[HSE06] SnC in Imm2: calculated band gap = 0.00 eV
[r²SCAN] Li3Sr3Ni4N4 in Immm, (103) surface: surface energy = 0.83 J/m2
[r²SCAN] 4H-SiC, vanadium atom occupying a Si lattice site complexed with a B atom occupying a C lattice site: binding energy (positive if they attract) (B_C(-1) + V_Si(+1) → B_C–V_Si(0)) = 0.92 eV, binding energy (positive if they attract) (B_C(-1) + V_Si(0) → B_C–V_Si(-1)) = 0.00 eV, binding energy (positive if they attract) (B_C(-1) + V_Si(-1) → B_C–V_Si(-2)) = -0.84 eV
[r²SCAN] Ag2Au2Ga3 in C2/m: elastic constant (C44) = 30.0 GPa, elastic constant (C55) = 20.4 GPa, elastic constant (C66) = 17.0 GPa, elastic constant (C15) = 5.3 GPa, elastic constant (C25) = 5.9 GPa, elastic constant (C35) = 17.5 GPa
[r²SCAN] ordered Zr2Sn0.5Si0.5 in P4/mcc: formation energy = -0.65 eV/atom
[r2SCAN+U] Ca2NiCoSi4O12 in C2: vibrational free energy (50 K) = 86 meV/atom, vibrational free energy (100 K) = 85 meV/atom, vibrational free energy (200 K) = 79 meV/atom, vibrational free energy (298 K) = 66 meV/atom, vibrational free energy (600 K) = -5 meV/atom, vibrational free energy (1000 K) = -152 meV/atom
[AM05] α-SnS in Pnma: longitudinal speed of sound = 3.41 km/s, transverse speed of sound = 2.05 km/s, Debye temperature = 230 K [expt.: longitudinal speed of sound 3715 m/s (ultrasonic pulse echo), transverse speed of sound 1701 m/s (ultrasonic pulse echo), Debye temperature 270 K (orthorhombic, 80 K)]
[r²SCAN] Rb4CuSi2O7 in P-1: gap slope with pressure = 3.6 meV/GPa, calculated gap slope with log volume = -0.13 eV, calculated least direct gap slope with log volume = -0.26 eV, log moment slope with log volume = 0.05, hydrostatic bulk modulus = 35.9 GPa
[r²SCAN] Ta3V2Mo in Cmmm: calculated band gap with spin-orbit coupling = 0.00 eV
[r²SCAN] Na2USiO6 in P42/m: electrons per atom (filled shells, U 6d) = 1.7, band centre from the valence band top (filled shells, U 6d) = -3.39 eV, electrons per atom (filled shells, U 5f) = 2.5, band centre from the valence band top (filled shells, U 5f) = -1.82 eV, electrons per atom (filled shells, Si 3p) = 0.9, band centre from the valence band top (filled shells, Si 3p) = -3.61 eV
[r²SCAN] Ca2Pd3Sn4 in Cmce: electrons per atom (filled shells, Pd 4d) = 9.4, band centre from the Fermi level (filled shells, Pd 4d) = -3.35 eV, electrons per atom (filled shells, Sn 5s) = 1.5, band centre from the Fermi level (filled shells, Sn 5s) = -7.48 eV, electrons per atom (filled shells, Sn 5p) = 3.0, band centre from the Fermi level (filled shells, Sn 5p) = -2.90 eV
[Boltzmann equation in r2SCAN+U] Hf2TiO6 in P42/mnm, temperature: 300: mean lattice thermal conductivity in r2SCAN+U at 300 K = 9.40 W/(m K), lattice thermal conductivity in its worst direction at 300 K by the Boltzmann equation in r2SCAN+U = 8.94 W/(m K), ratio of the best direction's lattice thermal conductivity to the worst's at 300 K by the Boltzmann equation in r2SCAN+U = 1.14, mean width of the phonons, as a share of their frequency, at 300 K by the Boltzmann equation in r2SCAN+U = 2.65 %, share of the lattice thermal conductivity that is tunnelling between modes at 300 K by the Boltzmann equation in r2SCAN+U = 6.02 %
[r2SCAN+rVV10] VN (100) (Fm-3m)/Sb (0001) (R-3m) stack: work of separation = 0.579 J/m², shortest distance across = 2.88 Å, contact potential = -0.637 eV
[r2SCAN+rVV10] C4H6CuN8 in P21/c: hole mass (along b) = 8.0 m_e, hole mass (along a) = 18 m_e, hole mass (normal to the ab plane) = 36 m_e
[LDA] K2CaCdBiSb in I212121: electron effective mass = 0.08 m_e
[r2SCAN+rVV10] NaGa3SnP4 in P3m1, (01-13) surface (remark: may be polar): surface energy = 1.03 J/m2
[r2SCAN+rVV10] Hg2InBr in Cmcm, (041) surface: surface energy = 0.35 J/m2
[r²SCAN] Sc4Ru2RhGa in R-3m: interband ε2 (0.5 eV) = 58, interband ε2 (0.75 eV) = 64, interband ε2 (1 eV) = 58, interband ε2 (1.25 eV) = 28, interband ε2 (1.5 eV) = 18, interband ε2 (2 eV) = 12
[r²SCAN] Ca3AgAl3Ge2 in P-62m: mean Bader charge (Ca) = 1.34 e, mean Bader charge (Ag) = -1.85 e, mean Bader charge (Al) = 0.67 e, mean Bader charge (Ge) = -2.08 e
[r²SCAN] InGa4P2As3 in Imm2, -3% strain applied along the [010] axis: electron effective mass = 0.08 m_e
[r²SCAN] NaSr3Be3(BO3)3F4 in R3m: r2SCAN gap without the coupling = 5.61 eV
[GGA-PBEsol] TiIr2 in I41/amd: density = 16.72 g/cm³, mean distance to the nearest neighbour = 2.669 Å, lattice constant a = 3.809 Å, lattice constant c = 23.67 Å, mean distance from the Ir site to its 12 nearest neighbours = 2.718 Å
[r²SCAN] Pd4Si in Cmmm, neutral vacancy on the Si sublattice, silicon-rich environment: unrelaxed formation energy = 3.60 eV, change of net moment = 0.0 μB
[r2SCAN+rVV10] ZnIn2F4 in P21/m: distance to the next valence band = 1.97 eV